Simulation summary

r2SCANh gives triclinic GeTa2O6 (No. 1) a cell volume V (9 atoms) of 127.2 Å³ and a volume per atom of 14.13 Å³.

MACE-MPA-0+D3(BJ) (machine-learned potential) predicts that rhombohedral Gd6UO12 (No. 148) has a cell volume V (hexagonal axes, Z = 3) of 834.5 Å³ and a volume per atom of 14.64 Å³.